Computed values

According to HSE06 with independent particles, at long wavelengths, MgPdO3 [No. 14] has a static birefringence Δn (HSE06, IPA) of 0.042 and a HSE06 independent-particle refractive index in the long-wavelength limit of 2.57.